Computed values

La4CuO7 in C2/m by HSE06 -> magnitude of the largest Cu magnetic moment within atomic spheres 0.64 μ_B
Sr4Te3I2 in C2/m, #12 by r²SCAN+rVV10 -> distance to the convex hull 50 meV/atom, cohesive energy E_c 3.98 eV per atom, crystal density 4.42 g cm⁻³, formation energy per atom including spin-orbit coupling -1.946 eV per atom
Cr4AgHgSe8 in F-43m, #216 by LDA -> cell volume per atom 21 Å^3/atom
C14H19NO in P21, #4 by r²SCAN+rVV10 -> nearest-neighbour bond length d(C–H) 1.08 Å, nearest-neighbour bond length d(C–O) 1.22 Å, nearest-neighbour bond length d(C–N) 1.34 Å, nearest-neighbour spacing d(C–C) 1.39 Å
PbFe2O(BO3)2 in R32, #155 by r²SCAN+U -> hole effective mass m_h* in the (001) plane 4.1 m0, hole eff. mass (c direction) 12 m0
Li2BiPuO6 in R-3, #148 by r²SCAN -> m_e* (∥ ab) 3.5 m0, electron m* (∥ c) 1.4 m0
Cs2LiPuAt6 in Fm-3m, #225 by r²SCAN+rVV10 -> cell volume per atom 47 Å^3/atom
Li4Ca2MgSi2N6 in C2/m, Al on Si's site by HSE06 (remark: further charges may be stable) -> (0/−) CTL above the VBM 0.63 eV, (0/−) CTL below the CBM 3.96 eV